First-principles data

NaCoNp2S4 (sodium cobalt neptunium sulfide) [Cmcm] by r²SCAN → hull distance 85 meV atom⁻¹, cohesion energy 4.92 eV/atom, ρ 6.15 g/cm3
TlHgGaF6 [P312] by r²SCAN → hull distance 36 meV atom⁻¹, cohesion energy 3.44 eV/atom, ρ 6.09 g/cm3, formation energy with SOC -2.229 eV/atom
TbCuB5O10 [Ibam] by r²SCAN+U (remark: 4f levels left out) → hull distance 27 meV atom⁻¹, ρ 4.30 g/cm3, M_tot (excl. 4f) 1 μB per formula unit
ZnVO(PO4) [C2/c] by r²SCAN+U → hull distance 24 meV atom⁻¹, ρ 4.11 g/cm3
Ag3I2Cl [P3m1] by r²SCAN+rVV10 → hull distance 59 meV atom⁻¹, cohesion energy 2.63 eV/atom, ρ 5.38 g/cm3, formation energy with SOC -0.333 eV/atom
Cs3Ca2PuCl9 (cesium calcium plutonium chloride) [P-3m1] by r²SCAN+U → hull distance 4 meV atom⁻¹, ρ 3.48 g/cm3
TlPb2YBr8 (thallium lead yttrium bromide) [P2/m] by r²SCAN+rVV10 → hull distance 63 meV atom⁻¹, cohesion energy 3.41 eV/atom, ρ 5.17 g/cm3, formation energy with SOC -1.286 eV/atom
Rb2TlVI6 (rubidium thallium vanadium iodide) [R-3] by r²SCAN+U+rVV10 → hull distance 43 meV atom⁻¹, ρ 4.70 g/cm3, formation energy with SOC -1.002 eV/atom
RbHgIF2 [P21/m] by r²SCAN+rVV10 → hull distance 37 meV atom⁻¹, cohesion energy 2.72 eV/atom, ρ 5.56 g/cm3, formation energy with SOC -1.748 eV/atom
Li3NpV2S6 (lithium neptunium vanadium sulfide) [C2/m] by r²SCAN → hull distance 1 meV atom⁻¹, cohesion energy 4.57 eV/atom, ρ 4.34 g/cm3, formation energy with SOC -1.552 eV/atom
CsTaPS6 [P21/c] by r²SCAN+rVV10 → hull distance 0.0 meV atom⁻¹, cohesion energy 4.37 eV/atom, ρ 3.79 g/cm3, formation energy with SOC -0.913 eV/atom
Na2GeIr2S6 [C2/m] by r²SCAN → hull distance 0.0 meV atom⁻¹, cohesion energy 4.26 eV/atom, ρ 5.37 g/cm3, formation energy with SOC -0.805 eV/atom
CaCu2F12 (calcium copper fluoride) [P-4m2] by r²SCAN+rVV10 → hull distance 150 meV atom⁻¹, cohesion energy 3.05 eV/atom, ρ 3.34 g/cm3
K3SnTe3 [P21/c] by r²SCAN+rVV10 → hull distance 0.0 meV atom⁻¹, cohesion energy 2.95 eV/atom, ρ 3.71 g/cm3, formation energy with SOC -0.982 eV/atom [experiment: K3SnTe3 (monoclinic): density = 3.66 g/cm³ (X-ray density)]
Ca2Pd(PO4)2 [C2/m] by r²SCAN → hull distance 37 meV atom⁻¹, cohesion energy 5.50 eV/atom, ρ 3.66 g/cm3
RbKOs2O8 (rubidium potassium osmium oxide) [I-4m2] by r²SCAN → hull distance 43 meV atom⁻¹, cohesion energy 4.74 eV/atom, ρ 4.31 g/cm3, formation energy with SOC -1.357 eV/atom
RbCuI2Cl6 [P-1] by r²SCAN+rVV10 → hull distance 102 meV atom⁻¹, cohesion energy 2.36 eV/atom, ρ 3.31 g/cm3, formation energy with SOC -0.788 eV/atom
Li2SrUF8 [I-4] by r²SCAN+U → hull distance 5 meV atom⁻¹, ρ 5.13 g/cm3
Tl3Cd2MnCl9 (thallium cadmium manganese chloride) [P-3m1] by r²SCAN+U+rVV10 → hull distance 43 meV atom⁻¹, ρ 5.08 g/cm3, formation energy with SOC -1.285 eV/atom
Cu2AlBr8 (copper aluminum bromide) [P-1] by r²SCAN+rVV10 → hull distance 76 meV atom⁻¹, cohesion energy 2.78 eV/atom, ρ 4.56 g/cm3
C16H13NO7Zn [P-1] by r²SCAN+rVV10 → hull distance 160 meV atom⁻¹, cohesion energy 5.20 eV/atom, ρ 1.88 g/cm3
La2CuAlSe5 (lanthanum copper aluminum selenide) [Cmc21] by r²SCAN → hull distance 29 meV atom⁻¹, cohesion energy 4.72 eV/atom, ρ 5.80 g/cm3
Cs4Rb3NaH8 [R-3m] by r²SCAN+rVV10 → hull distance 42 meV atom⁻¹, cohesion energy 1.84 eV/atom, ρ 3.15 g/cm3
Rb2KGaCl6 (rubidium potassium gallium chloride) [P-3m1] by r²SCAN+rVV10 → hull distance 54 meV atom⁻¹, cohesion energy 3.29 eV/atom, ρ 2.55 g/cm3